Simulation summary

Task: estimate the DFT (r2SCAN) result for Sr2MgPtO6 in R-3.
Answer: Sr-projected mean phonon frequency 119 cm-1, Mg-projected mean phonon frequency 327 cm-1, Pt-projected mean phonon frequency 205 cm-1 and O-projected mean phonon frequency 396 cm-1

Task: estimate the DFT (r2SCAN) result for PrCuSb2 in P4/nmm.
Answer: unscreened Drude plasma frequency ħω_p 4.83 eV, lowest principal unscreened plasma frequency 1.69 eV, lowest plasmon energy 14.73 eV, total solar absorptance of an opaque surface 46 %, visible transmittance T_vis at a film thickness of 10 nm 28 % and spectral width of the hyperbolic regime 0.32 eV

Task: estimate the r2SCAN+rVV10 result for Ba2UNpS6 in P21/c.
Answer: net magnetization 0.5 μB/atom

Q: What does DFT (r2SCAN) give for Mo2AlB2 in P4/mbm, no. 127?
A: The D(E_F) is 0.45 per eV per atom.

Task: estimate the hybrid DFT (HSE06) result for ZrTiCu in Cmmm, no. 65.
Answer: formation energy -0.1 eV/atom

Task: estimate the DFT (r2SCAN) result for CaPd3Cu8 in P3m1, no. 156.
Answer: interband contribution to ε_2 at 3 eV 11 and interband contribution to ε_2 at 5 eV 5.6

Q: What does hybrid DFT (HSE06) give for Nb2PdC in R-3m, no. 166?
A: The bulk modulus B is 213 GPa.

Task: estimate the r2SCAN+rVV10 result for Rb2PdBrCl3 in Amm2, no. 38.
Answer: electron density-of-states effective mass 1.7 m0, CB effective density of states at 300 K 5.6e+19 cm⁻³, E_CB2 − E_CB1 3.89 eV, m_h 6.4 m0, m_dh* 7.6 m0 and N_V (300 K) 5.2e+20 cm⁻³

Task: estimate the DFT (r2SCAN) result for BiMg2O4 in C2/m, no. 12.
Answer: C11 153 GPa, C12 78.8 GPa, C13 82.2 GPa, C22 213 GPa, C23 94.3 GPa and C33 186 GPa

Q: What does DFT (r2SCAN) give for Nb6FeSn2 in P-62m?
A: The 5p-projected electron count per Sn site in the occupied bands is 2.8 and the barycentre of the filled part of the Sn 5p band referenced to the Fermi energy is -3.25 eV.

Q: What does r2SCAN+SOC give for the Al_Cu defect in orthorhombic La2CuO4 (1/4 substitution) (remark: doubtful: it includes the strain energy of another functional's geometry)?
A: The substitutional energy is -5.3 eV.

Task: estimate the DFT (r2SCAN) result for the 119Sn Mössbauer resonance in Ba2Pt4Ga3Sn in P-4m2, no. 115.
Answer: Sn isomer shift relative to CaSnO3 or SnO2 1.85 mm/s, QS(Sn) 0.66 mm/s, electric field gradient V_zz at Sn -7.95 ×10²¹ V/m² and EFG asymmetry parameter η at the Sn site 0.00